| crystal | space group | system | theory | result |
|---|---|---|---|---|
| Tl10Hg3Cl16 | No. 87 | neutral V_Hg, site 4d at 0 0.5 0.25, Hg-rich | r²SCAN+rVV10 | formation energy of the unrelaxed defect 3.90 eV; change in total magnetic moment 2 Bohr magnetons |
| Nb5Si3 | I4/mcm | neutral Nb vacancy, site 4c at 0 0 0, Nb-rich | r2SCAN meta-GGA | formation energy of the unrelaxed defect 3.45 eV; change in total magnetic moment 0.0 Bohr magnetons |
| Sr2Ir3O8 | No. 12 | neutral V_Ir, site 4h at 0 0.25 0.5, Ir-rich | r2SCAN meta-GGA | formation energy of the unrelaxed defect 5.36 eV; change in total magnetic moment 1.2 Bohr magnetons |
| Al3TiN4 | No. 221 | neutral V_N, site 3d at 0.5 0 0, N-rich | r2SCAN meta-GGA | formation energy of the unrelaxed defect 4.60 eV |